First-principles data

[r²SCAN] Ti2AuGa (P4/mmm): states at the Fermi level per eV per atom of its element (Ti 3d) = 0.87, states at the Fermi level per eV per atom of its element (Au 5d) = 0.12, states at the Fermi level per eV per atom of its element (Ga 4s) = 0.016, states at the Fermi level per eV per atom of its element (Ga 4p) = 0.14
[r²SCAN] B8CsF32LiMg3 (P-1): density = 2.13 g/cm³, energy above competing phases = 2 meV/atom, cohesive energy = 5.16 eV/atom